Calculated properties

| crystal | space group | case | theory | result |
|---|---|---|---|---|
| N3 Nb1 Ti1 V1 | I4mm | - | PW91 | average DOS within approximately ±0.2 eV of the Fermi level 0.629 states/eV per atom |
| Ni3ZnN | Pm-3m | - | PBEsol | average DOS within approximately ±0.2 eV of the Fermi level 0.635 states/eV per atom; intraband plasma frequency ωp (isotropic average) 3.564 eV; orientation-averaged ρλ product 12.97 10⁻¹⁶ Ω m² |
| MnP-type WP(100) surface | - | film 11.4 angstroms in thickness | PBE | average DOS within approximately ±0.2 eV of the Fermi level 0.486 states/eV per atom |
| CaNi2Ge2 | I4/mmm | on the lattice of CaPd2Ge2 | PBEsol | average DOS within approximately ±0.2 eV of the Fermi level 0.606 states/eV per atom |